Computed values

Crystal  Symmetry  Functional  Result
Hf6NiBi2  P-62m  DFT-r2SCAN  interband contribution to ε2 at 0.5 eV 22; interband contribution to ε2 at 0.75 eV 34; interband contribution to ε2 at 1 eV 29; interband contribution to ε2 at 1.25 eV 29; interband contribution to ε2 at 1.5 eV 27; interband contribution to ε2 at 2 eV 18
Sn2Al2GaRhSc3  Amm2  DFT-r2SCAN  interband contribution to ε2 at 3 eV 19; interband contribution to ε2 at 5 eV 9.5
Ag2LaBa  Pmn21  DFT-r2SCAN  interband contribution to ε2 at 3 eV 7.9; interband contribution to ε2 at 5 eV 4.4
CdPd5  Cmmm  DFT-r2SCAN  interband contribution to ε2 at 0.5 eV 84; interband contribution to ε2 at 0.75 eV 61; interband contribution to ε2 at 1 eV 48; interband contribution to ε2 at 1.25 eV 35; interband contribution to ε2 at 1.5 eV 26; interband contribution to ε2 at 2 eV 17